r²SCAN+rVV10 run on PoTe (Fm-3m) finished: volume of the conventional unit cell = 273.4 Å³, number of formula units Z = 4
rVV10 run on 1T-VSe2 (P-3m1) finished: volume of the conventional unit cell = 62.41 Å³, number of formula units Z = 1
r²SCAN run on TaNbCN (Cm, No. 8) finished: volume of the conventional unit cell (Z = 8) = 353.8 Å³
r²SCAN run on CaRhIn (Pnma) finished: volume of the conventional unit cell (12 atoms) = 261.7 Å³
GGA-PBEsol run on PdFe (Pm-3m) (remark: not the ground state) finished: volume of the conventional unit cell = 27.11 Å³, number of atoms in the cell = 2, volume per atom = 13.55 Å³
SevenNet-0 (machine-learned potential) run on Hg4Se3S (P-43m, No. 215) finished: volume of the conventional unit cell (8 atoms) = 239.0 Å³
WC run on Co2TaSi2 (I4/mmm) finished: volume of the conventional unit cell (10 atoms) = 125.1 Å³
HSE06 run on AuMg5 (P-62m, No. 189) finished: volume of the conventional unit cell (Z = 1) = 120.6 Å³, volume per atom = 20.10 Å³
MACE-MPA-0+D3(BJ) (machine-learned potential) run on In4GaP5 (Cm, No. 8) finished: volume of the conventional unit cell = 497.0 Å³, number of atoms in the cell = 20
SCAN+rVV10 run on ZrSe2 (R-3m, No. 166) finished: volume of the conventional unit cell (hexagonal axes) = 238.2 Å³, number of atoms in the cell = 9, volume per atom = 26.47 Å³
PET-MAD-S 1.6 (machine-learned potential) run on SnSi5Ge6 (Pm, No. 6) finished: volume of the conventional unit cell = 270.0 Å³, number of formula units Z = 1
HSE06 run on Mg4NiMn3O8 (C222, No. 21) finished: volume of the conventional unit cell = 316.2 Å³, number of formula units Z = 2